Computed values

[r²SCAN] orthorhombic Ir5In3 (space group Cmmm, #65): ε′(633 nm) = -5.5, ε_2 at 633 nm = 21
[r²SCAN] hexagonal Nb4C2AsP (space group P-6m2, #187): ε′(633 nm) = -0.12, ε_2 at 633 nm = 22
[r²SCAN] monoclinic Sr2Ga2Si (space group C2/m, #12): ε′(633 nm) = 5.5, ε_2 at 633 nm = 16
[r²SCAN] orthorhombic NdAu2In4 (space group Pnma, #62): ε′(633 nm) = -1.7, ε_2 at 633 nm = 33
[r²SCAN] tetragonal CoAl2 (space group P4/mmm, #123): ε′(633 nm) = 3.1, ε_2 at 633 nm = 5.6
[r²SCAN] TiV2W (space group P4/mmm): ε′(633 nm) = -0.23, ε_2 at 633 nm = 20
[r2SCAN+rVV10] monoclinic Ba3Ca2Sb4 (space group C2/m, #12): ε′(633 nm) = 15, ε_2 at 633 nm = 5.2
[r²SCAN] tetragonal LaSc2Co (space group P4/mmm, #123): ε′(633 nm) = -3.5, ε_2 at 633 nm = 20
[r²SCAN] orthorhombic Pd3Cu2B (space group Cmmm, #65): ε′(633 nm) = -8.7, ε_2 at 633 nm = 18
[r2SCAN+rVV10] tetragonal V3S2 (space group I4/mmm, #139): ε′(633 nm) = 2.9, ε_2 at 633 nm = 15
[r²SCAN] Ta4CoCu (space group P4/mcc): ε′(633 nm) = 0.46, ε_2 at 633 nm = 23
[r²SCAN] Hf6RuSb2 (space group P-62m): ε′(633 nm) = 2.5, ε_2 at 633 nm = 21
[r²SCAN] monoclinic BaNiP (space group P21/c, #14): ε′(633 nm) = 2.4, ε_2 at 633 nm = 9.6
[r²SCAN] CuAgGa4 (space group P4/mmm): ε′(633 nm) = -18, ε_2 at 633 nm = 35
[r²SCAN] hexagonal CaNiSi2 (space group P63/mmc, #194): ε′(633 nm) = 0.94, ε_2 at 633 nm = 16
[r²SCAN] tetragonal ordered Pd3Ga0.75Al0.25 (space group P4/mmm, #123): ε′(633 nm) = -2.0, ε_2 at 633 nm = 33
[r²SCAN] Dy5Mg24 (space group I-43m): ε′(633 nm) = -18, ε_2 at 633 nm = 17
[r²SCAN] ZrIrPdSn (space group F-43m): ε′(633 nm) = 8.5, ε_2 at 633 nm = 19
[r²SCAN] cubic AgIr2S4 (space group Fd-3m, #227): ε′(633 nm) = 9.6, ε_2 at 633 nm = 3.2
[r²SCAN] tetragonal Sc2Ru5GeB2 (space group P4/mbm, #127): ε′(633 nm) = 3.4, ε_2 at 633 nm = 14
[r²SCAN] V4AlGeC2 (space group P-6m2): ε′(633 nm) = 3.7, ε_2 at 633 nm = 17
[r²SCAN] tetragonal TaMnRuAl (space group P4mm, #99): ε′(633 nm) = 7.0, ε_2 at 633 nm = 25
[r2SCAN+rVV10] cubic SrPd4Bi12 (space group Im-3, #204): ε′(633 nm) = -10, ε_2 at 633 nm = 22
[r²SCAN] V6WAl (space group Pm-3): ε′(633 nm) = -7.9, ε_2 at 633 nm = 27